Computed values

## ScVO₃ [Pnma], (001) facet, 5.0 Å thick
r²SCAN+rVV10 results
remark: doubtful: the result may have an error that comes from the set-up or the analysis
max. atomic spin moment ms: 1.494 Bohr magnetons

## thallium cobalt trichloride (TlCoCl₃) [P6₃/mmc], biaxially strained by -1.6% in the (10-10) plane
hybrid DFT (HSE06) results
max. atomic spin moment ms: 2.699 Bohr magnetons
energy relative to the unstrained structure: 1.903 meV/atom
average in-plane stress (σxx + σyy)/2 (tensile > 0): -0.771 GPa

## CdMn₂SSe₂ [Imm2]
hybrid DFT (HSE06) results
remark: not the ground state
max. atomic spin moment ms: 4.521 Bohr magnetons

## Pb₂Fe₂OS₂F₂ [I4/mmm], biaxially strained by -3% in the (001) plane
r²SCAN+rVV10 results
max. atomic spin moment ms: 3.357 Bohr magnetons

## Sr2UCu2S5 [C2/m], +3% uniaxial strain along [001]
DFT (PBEsol) results
max. atomic spin moment ms: 1.736 Bohr magnetons
energy relative to the unstrained structure: 4.808 meV/atom
stress along the uniaxial loading direction (positive for tension): 2.470 GPa

## CaMnSi₂O₆ [R-3]
PBEsol+SOC results
max. atomic spin moment ms: 4.505 Bohr magnetons
maximum magnitude of the site-projected orbital moment: 0.000 Bohr magnetons

## CrBiS4, sheet
hybrid DFT (HSE06) results
max. atomic spin moment ms: 2.924 Bohr magnetons

## VSnNbS₆ [Cm]
HSE06+D3(BJ) results
max. atomic spin moment ms: 1.606 Bohr magnetons

## InMnGaF₆ [P312], biaxially strained by -3% in the (0001) plane
mTASK results
max. atomic spin moment ms: 4.738 Bohr magnetons

## TlCdCrBr₆ [P312], in the TlCdCrCl₆ lattice
hybrid DFT (HSE06) results
max. atomic spin moment ms: 3.009 Bohr magnetons

## CuC₂N₂O₂ [P-1]
LDA+U results
remark: not the ground state
max. atomic spin moment ms: 0.675 Bohr magnetons

## ZrVSnS₆ [P3m1]
rev-vdW-DF2 results
max. atomic spin moment ms: 1.141 Bohr magnetons